Computed values

CaHfCu4Al2 intermetallic (P-6m2, No. 187) by r²SCAN → interband ε2 (0.5 eV) 34, interband ε2 (0.75 eV) 35, interband ε2 (1 eV) 27, interband ε2 (1.25 eV) 21, interband ε2 (1.5 eV) 19, interband ε2 (2 eV) 17
RuPt7 (Fm-3m) by r²SCAN → interband ε2 (0.5 eV) 233, interband ε2 (0.75 eV) 149, interband ε2 (1 eV) 86, interband ε2 (1.25 eV) 56, interband ε2 (1.5 eV) 38, interband ε2 (2 eV) 24
CaNi2Zn2 intermetallic (I4/mmm, No. 139) by r²SCAN → interband ε2 (0.5 eV) 74, interband ε2 (0.75 eV) 69, interband ε2 (1 eV) 45, interband ε2 (1.25 eV) 34, interband ε2 (1.5 eV) 22, interband ε2 (2 eV) 13
TlAgHgF6 (thallium silver mercury fluoride) (P42nm, No. 102) by r²SCAN → interband ε2 (0.5 eV) 0.72, interband ε2 (0.75 eV) 0.66, interband ε2 (1 eV) 0.62, interband ε2 (1.25 eV) 0.61, interband ε2 (1.5 eV) 0.63, interband ε2 (2 eV) 0.92
Pd4Se2Te3 (C2/m, No. 12) by r²SCAN → interband ε2 (3 eV) 6.9, interband ε2 (5 eV) 5.6
YNi3Si2 (yttrium nickel silicide) (P63/mmc, No. 194) by r²SCAN → interband ε2 (0.5 eV) 65, interband ε2 (0.75 eV) 41, interband ε2 (1 eV) 26, interband ε2 (1.25 eV) 18, interband ε2 (1.5 eV) 14, interband ε2 (2 eV) 11
Ca3Ag4Al4 (I-43m) by r²SCAN → interband ε2 (0.5 eV) 25, interband ε2 (0.75 eV) 25, interband ε2 (1 eV) 59, interband ε2 (1.25 eV) 31, interband ε2 (1.5 eV) 24, interband ε2 (2 eV) 24
TiCu4Al intermetallic (Cmmm, No. 65) by r²SCAN → interband ε2 (3 eV) 20, interband ε2 (5 eV) 9.1
WPd14Cu intermetallic (P4/mmm, No. 123) by r²SCAN → interband ε2 (3 eV) 14, interband ε2 (5 eV) 5.6
Cu5Al3 intermetallic (Cmmm, No. 65) by r²SCAN → interband ε2 (3 eV) 17, interband ε2 (5 eV) 6.0
Pt7Ga2Sn intermetallic (I4/mmm, No. 139) by r²SCAN → interband ε2 (3 eV) 14, interband ε2 (5 eV) 6.2
Sc6RuPd5 (Cmmm) by r²SCAN → interband ε2 (0.5 eV) 63, interband ε2 (0.75 eV) 34, interband ε2 (1 eV) 17, interband ε2 (1.25 eV) 10, interband ε2 (1.5 eV) 7.8, interband ε2 (2 eV) 7.9